When Mn5Ga2Al (space group I4/mmm) is calculated with r2SCAN meta-GGA, the field gradient Vzz (Ga) is -2.94 ×10²¹ V/m², the field gradient's asymmetry (Ga) is 0.00, the quadrupole coupling size (Ga) is 12.1 MHz, the highest NQR line (Ga) is 6.07 MHz, the field gradient Vzz (Al) is -0.77 ×10²¹ V/m² and the field gradient's asymmetry (Al) is 0.00.
When Mn6GeSi (space group P4/mmm) is calculated with r2SCAN meta-GGA, the field gradient Vzz (Ge) is -1.19 ×10²¹ V/m², the field gradient's asymmetry (Ge) is 0.00, the quadrupole coupling size (Ge) is 5.66 MHz, the highest NQR line (Ge) is 0.944 MHz, the field gradient Vzz (Si) is -0.84 ×10²¹ V/m² and the field gradient's asymmetry (Si) is 0.00.
When BaH2S8 (space group P-1) is calculated with r²SCAN+rVV10, the field gradient Vzz (Ba) is 11.4 ×10²¹ V/m², the field gradient's asymmetry (Ba) is 0.56, the quadrupole coupling size (Ba) is 65.1 MHz, the highest NQR line (Ba) is 34.2 MHz, the field gradient Vzz (H) is 2.00 ×10²¹ V/m² and the field gradient's asymmetry (H) is 0.14.
When Ti2NbAl3 (space group Cmmm) is calculated with r2SCAN meta-GGA, the field gradient Vzz (Ti) is 2.90 ×10²¹ V/m², the field gradient's asymmetry (Ti) is 0.03, the quadrupole coupling size (Ti) is 17.3 MHz, the highest NQR line (Ti) is 3.71 MHz, the field gradient Vzz (Nb) is 4.18 ×10²¹ V/m² and the field gradient's asymmetry (Nb) is 0.19.
When BaRhPdAl5 (space group Imm2) is calculated with r2SCAN meta-GGA, the field gradient Vzz (Pd) is -2.34 ×10²¹ V/m², the field gradient's asymmetry (Pd) is 0.29, the quadrupole coupling size (Pd) is 37.3 MHz and the highest NQR line (Pd) is 11.0 MHz.
We ran r2SCAN meta-GGA on YNi2Al3 (space group P6/mmm) and found that its field gradient Vzz (Y) is 5.48 ×10²¹ V/m², its field gradient's asymmetry (Y) is 0.00, its field gradient Vzz (Ni) is 0.63 ×10²¹ V/m², its field gradient's asymmetry (Ni) is 0.00, its quadrupole coupling size (Ni) is 2.46 MHz and its highest NQR line (Ni) is 1.23 MHz.
We ran r2SCAN meta-GGA on IrPdIn2 (space group P4/mmm) and found that its field gradient Vzz (In) is -7.64 ×10²¹ V/m², its field gradient's asymmetry (In) is 0.83, its quadrupole coupling size (In) is 143 MHz and its highest NQR line (In) is 22.4 MHz.
When C6H11Cl5OZr (space group P-1) is calculated with r²SCAN+rVV10, the field gradient Vzz (Zr) is 2.21 ×10²¹ V/m², the field gradient's asymmetry (Zr) is 0.76, the quadrupole coupling size (Zr) is 9.39 MHz, the highest NQR line (Zr) is 2.58 MHz, the field gradient Vzz (O) is -14.1 ×10²¹ V/m² and the field gradient's asymmetry (O) is 0.32.
We ran r2SCAN meta-GGA on Tl2Ta2O7 (space group Fd-3m) and found that its field gradient Vzz (Tl) is -34.9 ×10²¹ V/m², its field gradient's asymmetry (Tl) is 0.00, its field gradient Vzz (Ta) is -5.21 ×10²¹ V/m², its field gradient's asymmetry (Ta) is 0.00, its quadrupole coupling size (Ta) is 399 MHz and its highest NQR line (Ta) is 85.6 MHz.
When La2Pt4GaSb3 (space group P-4m2) is calculated with r2SCAN meta-GGA, the field gradient Vzz (La) is -2.63 ×10²¹ V/m², the field gradient's asymmetry (La) is 0.13, the quadrupole coupling size (La) is 13.1 MHz, the highest NQR line (La) is 2.80 MHz, the field gradient Vzz (Ga) is -4.81 ×10²¹ V/m² and the field gradient's asymmetry (Ga) is 0.00.
When RbK2AgBr5 (space group Cmc21) is calculated with r²SCAN+rVV10, the field gradient Vzz (Rb) is -2.49 ×10²¹ V/m², the field gradient's asymmetry (Rb) is 0.54, the quadrupole coupling size (Rb) is 8.04 MHz, the highest NQR line (Rb) is 4.21 MHz, the field gradient Vzz (Ag) is 10.5 ×10²¹ V/m² and the field gradient's asymmetry (Ag) is 0.39.
We ran r²SCAN+U on MgV(CO3)2 (space group R-3) and found that its field gradient Vzz (Mg) is -0.37 ×10²¹ V/m², its field gradient's asymmetry (Mg) is 0.00, its quadrupole coupling size (Mg) is 1.76 MHz, its highest NQR line (Mg) is 0.528 MHz, its field gradient Vzz (V) is -0.59 ×10²¹ V/m² and its field gradient's asymmetry (V) is 0.01.